| Formula | Symmetry | System | Theory | Remark | Result |
|---|---|---|---|---|---|
| Li3MnFeO6 | C2 | - | r2SCAN+U shifted to the HSE06 gap | - | refractive index at 589 nm (perpendicular to the ab plane) 2.47; refractive index at 589 nm (along b) 2.89; refractive index at 589 nm (along a) 2.93 |
| monoclinic Fe$_5$Pd$_7$ | No. 12 | - | r²SCAN | - | energy of formation -0.11 eV/atom |
| orthorhombic Ca$_2$BN$_2$Cl | No. 62 | - | r²SCAN | - | rms displacement along one axis at 0 K (Ca) 0.050 Å; rms displacement along one axis at 0 K (B) 0.060 Å; rms displacement along one axis at 0 K (N) 0.062 Å; rms displacement along one axis at 0 K (Cl) 0.057 Å |
| tetragonal CuAu$_6$In$_2$ | No. 136 | - | r²SCAN | - | mean Bader basin volume (Cu) 12.3 Å³; mean Bader basin volume (Au) 19.4 Å³; mean Bader basin volume (In) 15.1 Å³ |
| tetragonal SrMg$_2$CuGa | No. 107 | - | PET-OMAD-S (machine-learned potential) | - | lowest optical phonon at the zone centre (negative if imaginary) 98.28 cm⁻¹ |
| beta-MoSi2 | P6222 | In on Si's site, in the growth that favours it most | r2SCAN with HSE06 band edges | - | formation energy with Fermi level in mid gap 1.26 eV |
| CoPt2Cu | R-3m | - | r²SCAN | - | states at Fermi level with spin-orbit coupling 0.74 per eV per atom; cohesive energy with spin-orbit coupling 4.81 eV/atom |
| orthorhombic YPS | No. 62 | nitrogen at the sulfur position, 4c site at fractional coordinates (0.01, 0.25, 0.32), growth optimized for forming this defect | r2SCAN with HSE06 band edges | further charges may be stable | formation energy with Fermi level in mid gap 2.36 eV |
| Sc2InAl3N6 | P-3m1 | +0.8% biaxial strain in the (0001) plane | HSE | - | calculated band gap 2.41 eV |
| Zr2WO4(PO4)2 | Pbcn | - | r²SCAN | - | strongest infrared line 1017 cm-1; strongest infrared line's intensity 3571 km/mol; total infrared intensity 21833 km/mol; highest polar longitudinal frequency 1217 cm-1 |
| MnTiSe3 | C2/m | - | r²SCAN | - | quadrupole coupling size (Ti) 4.04 MHz; highest NQR line (Ti) 0.862 MHz |
| copper (001) coating on B-terminated scandium diboride (11$\bar{2}$1) (aluminium diboride structure) | - | - | r2SCAN+rVV10 | - | work of separation 3.53 J/m²; work of adhesion (at most twice the metal's surface energy) 3.53 J/m²; contact angle 42 degrees; spacing 1.31 Å |
| rhombohedral LiGaTi$_2$O$_6$ | No. 146 | - | r2SCANh | - | energy of formation -2.90 eV/atom |
| Mg2Zn2In3 | Cmmm | - | r²SCAN | - | field gradient Vzz (Mg) -0.14 ×10²¹ V/m²; field gradient's asymmetry (Mg) 0.04; quadrupole coupling size (Mg) 0.663 MHz; highest NQR line (Mg) 0.199 MHz; field gradient Vzz (Zn) 5.34 ×10²¹ V/m²; field gradient's asymmetry (Zn) 0.59 |
| tetragonal ordered Ba$_{0.5}$Ca$_{0.5}$Se | No. 129 | - | r2SCAN+rVV10 shifted to the HSE06 gap | - | calculated onset above band gap 0.26 eV; onset of direct absorption at 10 per μm 3.51 eV; direct absorption at 589 nm 0.00 per μm; efficiency of an ideal solar cell 0.5 μm thick by direct absorption 4.7 % |
| ScCu2Al | Fm-3m | spin-orbit: if heavy | phonons alone in r2SCAN, at 300 K | - | phonon-limited resistivity at 300 K 13.41 μΩ cm; mean free path of electrons at 300 K in r2SCAN, with any correction for spin-orbit coupling 10.2 nm |
| Ba6SbS2Cl3 | C2/m | - | r2SCAN+rVV10 | - | resistivity times mean free path along worst axis 37.6 ×10⁻¹⁶ Ω m² |
| hexagonal KS | No. 187 | - | HSE | - | calculated band gap 2.51 eV |
| NASICON-type PbTi$_4$(PO$_4$)$_6$ | - | - | r²SCAN | - | field gradient Vzz (Pb) -25.1 ×10²¹ V/m²; field gradient's asymmetry (Pb) 0.00; field gradient Vzz (P) 0.96 ×10²¹ V/m²; field gradient's asymmetry (P) 0.33 |
| Hf$_{0.6}$Si$_{0.4}$O$_{1.71}$N$_{0.19}$ gate dielectric on 4H-SiC | - | - | r2SCAN with hybrid band edges | a learned potential made the glass; this method failed a lab check: barrier for electrons | electron barrier 1.444 eV |
| tetragonal MnRh$_{14}$Pt | No. 123 | - | r²SCAN | - | states at Fermi level with spin-orbit coupling 1.17 per eV per atom; cohesive energy with spin-orbit coupling 5.19 eV/atom |
| triclinic C$_8$H$_{16}$CdCl$_4$N$_6$ | No. 2 | - | HSE | - | calculated least direct gap 4.91 eV; calculated band gap with spin-orbit coupling 4.89 eV |
| Ce3Tl5 | Cmcm | - | r²SCAN | - | electrons per atom (filled shells, Tl 6p) 1.9; band centre from the Fermi level (filled shells, Tl 6p) -1.92 eV |
| orthorhombic K$_2$CdAu$_4$S$_4$ | No. 72 | - | r²SCAN | - | bulk over shear modulus 3.64; longitudinal sound speed 2.54 km/s; transverse sound speed 1.14 km/s; mean sound speed 1.28 km/s; Debye temperature 131 K; minimum lattice thermal conductivity 0.31 W/(m K) |